Simulation summary

SnSi$_{2}$C$_{3}$ (space group Cmc2$_{1}$)
functional: PET-OMAD-S (machine-learned potential)
unit cell volume: 286.1 Å³
number of atoms in the cell: 24

ZnSn2SiO5 (space group P-1)
functional: r²SCAN+rVV10
unit-cell volume (Z = 2): 279.2 Å³

AlB$_{2}$ (space group P6/mmm)
functional: SOGGA
unit cell volume: 25.29 Å³
number of atoms in the cell: 3

Na$_{2}$Ti$_{2}$Sb$_{2}$O (space group I4/mmm)
functional: DFT-r2SCAN
unit cell volume (14 atoms): 286.7 Å³

VPt$_{3}$S$_{3}$Se$_{5}$ (space group Cm)
functional: rVV10
volume of the unit cell (Z = 2): 505.6 Å³

CdHfO$_{3}$ (space group R-3)
functional: DFT-HSE06
volume of the unit cell (hexagonal axes): 394.1 Å³
number of formula units Z: 6

RbO$_{4}$Cl (space group F-43m)
functional: PET-OMAD-S (machine-learned potential)
unit cell volume (24 atoms): 447.0 Å³

La$_{3}$Ni$_{4}$Si$_{4}$ (space group Immm)
functional: DFT-PBEsol
unit cell volume: 394.2 Å³
number of formula units Z: 2

Ge2SSe (space group P4/nmm)
functional: PET-MAD-S 1.6 (machine-learned potential)
unit-cell volume: 179.5 Å³
number of formula units Z: 2

Sr$_{4}$CoIr$_{3}$O$_{12}$ (space group P-1)
functional: r²SCAN+U
cell volume V: 245.4 Å³
number of formula units Z: 1

Tl$_{3}$Y$_{3}$SnS$_{8}$ (space group R-3m)
functional: r²SCAN+rVV10
volume of the unit cell (hexagonal axes): 1214 Å³
number of atoms in the cell: 45

Fe2Si2U (space group I4/mmm)
functional: DFT-PBEsol
unit cell volume: 139.5 Å³
number of formula units Z: 2

HfWN2 (space group P-6m2)
functional: SevenNet-l3i5 (machine-learned potential)
remark: doubtful: it relaxed to a cell whose proportions differ from the given one's by over 8%
volume of the unit cell: 43.90 Å³
number of formula units Z: 1

In$_{3}$Se$_{2}$S$_{2}$ (space group C2/m)
functional: PET-OMat-S (machine-learned potential)
volume of the conventional unit cell: 348.6 Å³
number of formula units Z: 2
volume per atom: 24.90 Å³

Sr$_{2}$Mg$_{2}$ON$_{2}$ (space group R-3m)
functional: DFT-r2SCAN
unit cell volume (hexagonal axes, Z = 3): 317.9 Å³

MoMnC (space group P4/mmm)
functional: DFT-r2SCAN
volume of the conventional unit cell: 36.15 Å³
number of atoms in the cell: 3

Al3B5N8 (space group Pm)
functional: PBE+D3(BJ)
cell volume V: 155.4 Å³
number of formula units Z: 1

BaZrTi$_{2}$O$_{7}$ (space group C2)
functional: SCAN+rVV10
unit cell volume (Z = 2): 332.4 Å³
volume per atom: 15.11 Å³

MgMo9Zn7Al18Ge (space group P1)
functional: OFR2
conventional cell volume (Z = 1): 526.0 Å³
volume per atom: 14.61 Å³

LiBaN (space group Pnma)
functional: DFT-r2SCAN
cell volume V: 222.7 Å³
number of atoms in the cell: 12

Rb$_{2}$PbCl$_{6}$ (space group Fm-3m)
functional: DFT-r2SCAN
unit cell volume (36 atoms): 1091 Å³

FeRh$_{4}$CuIn$_{2}$ (space group P4/mmm)
functional: DFT-r2SCAN
cell volume V: 118.2 Å³
number of formula units Z: 1

ordered In$_{0.5}$Al$_{0.5}$P$_{0.5}$As$_{0.5}$ (space group R3m)
functional: DFT-PBE
unit-cell volume (hexagonal axes): 298.0 Å³
number of atoms in the cell: 12

Al$_{4}$SnSiS$_{2}$ (space group I-4)
functional: DFT-PBEsol
unit-cell volume: 367.5 Å³
number of formula units Z: 2
volume per atom: 22.97 Å³